Compound; Symmetry; Functional; Result
AgAuSe; No. 12; r2SCAN; volume of the unit cell (Z = 4) 275.9 Å³
Zn5S2Se2Te; No. 160; Stillinger-Weber (force field); "volume of the unit cell (hexagonal axes) 690.1 Å³; number of formula units Z 3"